Measured properties

| compound | cell volume [Å³], experimental |
|---|---|
| CsCuCl3 (hexagonal, P6122, Z = 6) | 808.1 |